First-principles data

monoclinic F2 K3 N4 Na1 (Cm, no. 8) by hybrid DFT (HSE06) → unit cell volume 347.0 Å³, number of formula units Z 2
tetragonal Al3 As2 P1 (I-4m2, no. 119) by r²SCAN+D3(BJ) → unit cell volume (12 atoms) 262.1 Å³
cubic Pd4 Te3 (I-43d, no. 220) by DFT (r2SCAN) → unit cell volume (Z = 4) 561.4 Å³
trigonal Cr1 I2 (P-31m, no. 162) by r²SCAN+rVV10 → unit cell volume (9 atoms) 279.4 Å³, volume per atom 31.05 Å³
orthorhombic Cr1 K1 Se1 (Cmcm, no. 63) by DFT (r2SCAN) → unit cell volume (12 atoms) 352.1 Å³
monoclinic B1 In3 N6 Sc2 (Cm, no. 8) by DFT-PBE → unit cell volume 330.6 Å³, number of atoms in the cell 24
monoclinic Cd2 O1 Rb2 Se2 (C2/m, no. 12) by DFT-PBEsol → unit cell volume (Z = 2) 370.4 Å³
Mg3Pt2Sn4 (C2/m) by DFT (r2SCAN) → unit cell volume (18 atoms) 377.0 Å³
trigonal Cr1 Na1 S2 (P-3m1, no. 164) by CHGNet 0.3.0 (machine-learned potential) → unit cell volume (4 atoms) 72.58 Å³
cubic Ag2 Na1 (Fd-3m, no. 227) by DFT-PBE → unit cell volume 515.5 Å³, number of atoms in the cell 24
tetragonal Ca1 Fe1 In1 (P4mm, no. 99) by DFT (r2SCAN) → unit cell volume (Z = 6) 422.3 Å³, volume per atom 23.46 Å³
triclinic Ag2 Br8 Tc1 Tl1 (P-1, no. 2) by r²SCAN+rVV10 → unit cell volume 340.0 Å³, number of atoms in the cell 12
cubic Co24 Ni5 (I-43m, no. 217) by DFT (r2SCAN) → unit cell volume (58 atoms) 629.9 Å³
triclinic C13H22N2O (P-1, no. 2) by r²SCAN+rVV10 → unit cell volume 575.3 Å³, number of formula units Z 2
monoclinic Cd1 Cu2 Se2 Si1 Te2 (C2, no. 5) by SevenNet-0 (machine-learned potential) → unit cell volume (Z = 2) 412.2 Å³
orthorhombic Al1 In1 N4 Sc2 (Pmmm, no. 47) by DFT (LDA) → unit cell volume 85.04 Å³, number of formula units Z 1